First-principles data

ZrPd9Te2 (space group P4/mmm); r²SCAN; absorption of a small sphere in water (400 to 700 nm): 14 μm²/μm³; absorption of a small sphere in water (700 to 1350 nm): 6.0 μm²/μm³